We ran r2SCAN with HSE06 band edges on Pd vacancy in ZnPdF6 in R-3 (in the growth that favours it most) (remark: further charges may be stable) and found that its defect formation energy at mid-gap is 7.21 eV.
When thallous triiodide in R-3m, #166 is calculated with r2SCAN+rVV10, the energy above hull (E_hull) is 112 meV/atom, the energy of cohesion is 1.95 eV per atom, the mass density is 5.09 g cm⁻³ and the ΔE_f with SOC is -0.231 eV per atom.
When CsKZn2P2 in P-3m1, #164 is calculated with GGA-PBEsol, the atomic volume is 26 Å³ per atom.
When ZrRu(100) with a nickel(100) overlayer is calculated with r2SCAN+rVV10, the ideal work of separation (W_sep) is 4.51 J m-2, the smallest cross-interface atomic separation is 2.36 angstrom and the contact potential difference V_CPD is 0.883 eV.
When CrMn2Si6 in C222, #21 is calculated with r²SCAN, the E_f is -0.2 eV per atom.
When MoPt6In in P4/mmm, #123 is calculated with r²SCAN, the density of electronic states at ε_F is 0.54 per eV per atom.
We ran r²SCAN on Sc6MnSb2 in P-62m, #189 and found that its average Bader charge of Sc is 1.26 e, its average Bader charge of Mn is -3.16 e and its average Bader charge of Sb is -2.19 e.
When MgHg3S4 in I-42m, #121 is calculated with WC, the reciprocal of the direction-averaged inverse hole effective mass is 0.164 mₑ.
When Ta5VCo10 in Immm, #71 ((001) biaxial strain, ε = +3%) is calculated with r²SCAN (remark: doubtful: it relaxed to a cell whose proportions differ from the given one's by over 8%), the near-Fermi-level density of states (DOS, window half-width ≈ 0.4 eV) is 0.567 states/eV per atom, the spin polarization near the Fermi level is 37.03 %, the max. atomic spin moment m_s is 1.729 μB, the E_strained − E_unstrained is 24.41 meV/atom and the ⟨σ_∥⟩ (tension positive) is 9.433 GPa.
We ran r²SCAN on the (001) surface of Sr3Cu2O5 in Immm (ending in O over Sr, from the bulk band edges) and found that its surface ionization potential is 2.9 eV.
We ran r2SCAN+rVV10 on MnTaS4 in P2/m and found that its DOS at E_F with SOC is 0.29 per eV per atom and its cohesive energy including spin-orbit coupling is 4.91 eV per atom.
When Mg8AgAu2 in Immm is calculated with r²SCAN, the ω_p is 5.90 eV, the rms Fermi velocity ⟨v_F²⟩^(1/2) is 9.42 ×10⁵ m/s, the ρλ is 14.2 ×10⁻¹⁶ Ω m², the minimum unscreened plasma frequency is 5.31 eV, the largest intraband plasma frequency is 6.56 eV and the ρλ along the most favorable axis is 11.8 ×10⁻¹⁶ Ω m².
When Sn2MgO3 in Pmn2_1, #31 is calculated with HSE, the conduction-band effective mass is 0.45 mₑ.
When molybdenum digermanide in Pnma, #62 is calculated with PBEsol+DMFT at 600 K with a fixed double counting, the magnetic-ion PDOS normalized to the total DOS at the poorer DMFT gap edge (0 when the gap is absent or determined by a wide band) is 0.00 %.
When the oxygen vacancy (V(O)) in BaBi2O4 in C2/m, #12 (Wyckoff 4i, at 0.34 0 0.58 in direct coordinates) is calculated with r2SCAN+rVV10 with HSE06 band edges, the E_ZPL (hole capture, initial charge 0) is 2.28 eV, the Franck–Condon shift for hole capture at charge 0 is 0.56 eV, the average phonon energy for hole capture in charge state 0 is 43 meV, the lower limit on the Huang–Rhys factor for hole capture by a center of charge 0 is 12.9, the classical barrier ΔE_b for non-radiative hole capture in the 0 charge state is 1.34 eV and the vertical emission energy for radiative hole capture by the 0 state is 1.73 eV.
When C28H26N4O4 in P-1 is calculated with r2SCAN+rVV10, the m*_DOS (electrons) is 6.7 mₑ, the conduction-band effective DOS at 300 K is 4.3e+20 cm⁻³, the gap to the next-higher conduction band is 0.96 eV, the hole effective mass m_h* is 13 mₑ, the valence band DOS mass is 7.6 mₑ and the effective density of states in the valence band at 300 K is 5.2e+20 cm⁻³.
When In2Ga2NAs3 in P3m1, #156 is calculated with r²SCAN, the near-Fermi-level density of states (DOS, window half-width ≈ 0.2 eV) is 0.123 states/eV per atom.
When C4H7LiO2 in P21/c is calculated with r2SCAN+rVV10 and r2SCAN, the α_e is 3.68, the binding energy of the electron polaron is 209 meV and the average ħω_LO is 54 meV.
When Hf in Im-3m is calculated with r²SCAN, the reflectivity for light of wavelength 450 nm is 30 %, the reflectivity for light of wavelength 550 nm is 34 %, the reflectivity for light of wavelength 633 nm is 54 % and the reflectivity for light of wavelength 650 nm is 58 %.
When AgRuO3 in Pmmm, #47 is calculated with r²SCAN, the main component V_zz of the EFG tensor at Ag is 12.5 ×10²¹ V/m², the EFG asymmetry parameter η at the Ag site is 0.67, the main component V_zz of the EFG tensor at Ru is -1.01 ×10²¹ V/m², the EFG asymmetry parameter η at the Ru site is 0.48, the unsigned quadrupole coupling constant (QCC) of Ru is 11.3 MHz and the highest ν_NQR(Ru) is 3.25 MHz.
When AgAuV2S4 in P-3m1, #164 is calculated with r²SCAN, the main component V_zz of the EFG tensor at Ag is -20.0 ×10²¹ V/m², the EFG asymmetry parameter η at the Ag site is 0.00, the main component V_zz of the EFG tensor at V is -3.92 ×10²¹ V/m², the EFG asymmetry parameter η at the V site is 0.56, the unsigned quadrupole coupling constant (QCC) of V is 4.93 MHz and the highest ν_NQR(V) is 1.02 MHz.
We ran r2SCAN+U on MnZr(BO3)2 in R-3, #148 and found that its m_h* (ab plane) is 3.5 mₑ and its hole effective mass along c is 4.8 mₑ.
We ran r2SCAN + SOC on HgP2 in P6_3/mmc, #194 (remark: The undoped crystal's own electrons and holes change the coefficient by 10 μV/K or more up to 10¹⁹ per cm³ at 600 K and up to 10²⁰ at 900 K, and the second set's often at heavier doping and lower temperature too. Those values, of which some even have their sign reversed, hang on the gap, and on giving electrons and holes the same relaxation time. r2SCAN usually makes a gap too narrow. HSE06 gives these bands a gap of 0.27 eV) and found that its electrical conductivity per relaxation time σ/τ of the undoped material at 300 K is 0.0028 ×10¹⁸ per Ω m s, its electrical conductivity per relaxation time σ/τ of the undoped material at 600 K is 0.29 ×10¹⁸ per Ω m s and its electrical conductivity per relaxation time σ/τ of the undoped material at 900 K is 2.0 ×10¹⁸ per Ω m s.
When KCaCu2Cl6 in P-1 is calculated with HSE, the calculated energy gap for one spin direction is 5.71 eV.